First-principles data

ZnMnAl4Se8 (space group C2, monoclinic)
functional: r2SCAN
highest phonon frequency ω_max: 397 1/cm
highest zone-centre LO frequency: 393 1/cm
mean phonon frequency: 195 1/cm
TD derived from the average phonon frequency: 375 K
maximum phonon gap: 83 1/cm
ZPE: 36.3 meV atom⁻¹

Na2CuP (space group Cmcm, orthorhombic)
functional: r2SCAN
highest phonon frequency ω_max: 396 1/cm
highest zone-centre LO frequency: 396 1/cm
mean phonon frequency: 173 1/cm
TD derived from the average phonon frequency: 332 K
maximum phonon gap: 0 1/cm
ZPE: 32.1 meV atom⁻¹

YSbS3 (space group P21/m)
functional: r2SCAN+rVV10
highest phonon frequency ω_max: 344 1/cm
mean phonon frequency: 184 1/cm
TD derived from the average phonon frequency: 354 K
maximum phonon gap: 0 1/cm
ZPE: 34.3 meV atom⁻¹
specific heat cv at 298 K: 0.377 J g⁻¹ K⁻¹

Be2Si2AsP3 (space group C2, monoclinic)
functional: r2SCAN
highest phonon frequency ω_max: 606 1/cm
highest zone-centre LO frequency: 606 1/cm
mean phonon frequency: 362 1/cm
TD derived from the average phonon frequency: 694 K
maximum phonon gap: 59 1/cm
ZPE: 67.2 meV atom⁻¹

BaAg2Ge2 (space group I4/mmm, tetragonal)
functional: r2SCAN
highest phonon frequency ω_max: 200 1/cm
mean phonon frequency: 105 1/cm
TD derived from the average phonon frequency: 202 K
maximum phonon gap: 35 1/cm
ZPE: 19.6 meV atom⁻¹
specific heat cv at 298 K: 0.244 J g⁻¹ K⁻¹

CuBe2GaSe4 (space group I-42m, tetragonal)
functional: r2SCAN
highest phonon frequency ω_max: 537 1/cm
highest zone-centre LO frequency: 537 1/cm
mean phonon frequency: 233 1/cm
TD derived from the average phonon frequency: 447 K
maximum phonon gap: 103 1/cm
ZPE: 43.4 meV atom⁻¹

WMo3Se2S6 (space group P-6m2, hexagonal)
functional: r2SCAN+rVV10
highest phonon frequency ω_max: 467 1/cm
mean phonon frequency: 269 1/cm
TD derived from the average phonon frequency: 517 K
maximum phonon gap: 35 1/cm
ZPE: 50.1 meV atom⁻¹
specific heat cv at 298 K: 0.312 J g⁻¹ K⁻¹

alpha-bismuth niobate
functional: r2SCAN
highest phonon frequency ω_max: 882 1/cm
mean phonon frequency: 331 1/cm
TD derived from the average phonon frequency: 635 K
maximum phonon gap: 0 1/cm
ZPE: 61.5 meV atom⁻¹
specific heat cv at 298 K: 0.322 J g⁻¹ K⁻¹

Ti3W(PO4)6 (space group R3, rhombohedral)
functional: r2SCAN
highest phonon frequency ω_max: 1284 1/cm
highest zone-centre LO frequency: 1284 1/cm
mean phonon frequency: 509 1/cm
TD derived from the average phonon frequency: 977 K
maximum phonon gap: 196 1/cm
ZPE: 94.7 meV atom⁻¹

CaAgInF6 (space group P42nm, tetragonal)
functional: r2SCAN
highest phonon frequency ω_max: 527 1/cm
mean phonon frequency: 227 1/cm
TD derived from the average phonon frequency: 436 K
maximum phonon gap: 14 1/cm
ZPE: 42.3 meV atom⁻¹
specific heat cv at 298 K: 0.525 J g⁻¹ K⁻¹

AlWO4 (space group C2/m, monoclinic)
functional: r2SCAN+U
highest phonon frequency ω_max: 912 1/cm
highest zone-centre LO frequency: 900 1/cm
mean phonon frequency: 445 1/cm
TD derived from the average phonon frequency: 854 K
maximum phonon gap: 0 1/cm
ZPE: 82.8 meV atom⁻¹

Hg5TeS4 (space group P3m1, trigonal)
functional: r2SCAN+rVV10
remark: may be too low, without LO-TO splitting
highest phonon frequency ω_max: 284 1/cm